compound; symmetry; system; theory; remark; result; measured
AgCu2TeO6; C2/c; neutral Ag vacancy, Ag-rich; r2SCAN; -; "defect formation energy without geometry optimisation 2.29 eV; total moment difference (final − initial) 1 μ_B"; -
AgAsS2; Cc; -; r2SCAN shifted to the HSE06 gap; -; "long-wavelength limit of the optical refractive index n_∞ 2.94; high-frequency relative permittivity 8.62; RI at 589 nm 3.40; long-wavelength birefringence 0.298; birefringence at 589 nm 0.524; photon energy at which the direct absorption coefficient reaches 1 μm⁻¹ 2.21 eV"; "AgAsS2 (smithite, C2/c): refractive index = 3.27 (at 589 nm, uncertainty 0.09, strongly birefringent); AgAsS2 (trechmannite, R-3): size of the birefringence = 0.05 (at 589 nm)"
NH4ReCl6; C2/c; -; r2SCAN+rVV10; -; DOS at the Fermi level 0.32 per eV per atom; -
Ba6SbS2Cl3; C2/m; -; r2SCAN+rVV10; -; average volume per atom 34.0 Å3/atom; -
cubic LaSb (100)/hexagonal CdS (10-10); -; -; r2SCAN+rVV10 with HSE06 band edges; this method failed a lab check: a barrier's change between two metals on one substrate; "n-type barrier height 0.24 eV; p-type barrier height 1.95 eV"; -
NbMo7; P4/mmm; -; r2SCAN; -; "T_c (μ* = 0.10) 0.00 K; T_c (μ* = 0.16) 0.00 K"; -
Mo2N; Pmmn; -; r2SCAN; -; "elastic stiffness C11 493 GPa; elastic stiffness C12 165 GPa; elastic stiffness C13 226 GPa; elastic stiffness C22 708 GPa; elastic stiffness C23 179 GPa; elastic stiffness C33 581 GPa"; -
Mn3Au7; C2/m; -; r2SCAN; -; worst-axis ρ_0λ 20.1 ×10⁻¹⁶ Ω m²; -
Sr2TeSe; R3m; -; r2SCAN+rVV10; -; bulk modulus K 40 GPa; -
Mg2IrPd; P4/mmm; -; r2SCAN; -; "magnitude of the Pd quadrupole coupling constant 63.9 MHz; highest Pd NQR frequency 19.2 MHz"; -
Mn3Pd3Au2; Cmmm; -; r2SCAN; -; "Mn 3d PDOS at E_F (states/eV/Mn atom) 0.11; Pd 4d PDOS at E_F (states/eV/Pd atom) 0.082; Au 5d PDOS at E_F (states/eV/Au atom) 0.048"; -
La2ZnMnO6; P2_1/c; at a temperature of 600 K; r2SCAN+U; -; "50% quantile of the κ_L-weighted phonon frequency distribution 57 cm^-1; 90% quantile of the κ_L-weighted phonon frequency distribution 260 cm^-1"; -
Cr3B4; Immm; -; vdW-DF2; -; net magnetization 0.00 Bohr magnetons per atom; -
MnNi3Al4; P4/mmm; -; r2SCAN; -; maximum integrated spin magnetization within an atomic sphere 3.08 μ_B; -
InZrTaO6; P-31c; -; r2SCAN; -; "G 81.6 GPa; Young's modulus of elasticity 212 GPa; negative ratio of transverse to axial strain 0.30; volumetric mass density 7.17 g cm⁻³; bulk modulus of elasticity 166 GPa; universal anisotropy 0.30"; -
Li3TiF8; Cmcm; -; r2SCAN; -; "energy above the ground-state hull 48 meV/atom; E_coh 4.49 eV/atom; volumetric mass density 2.71 g cm⁻³"; -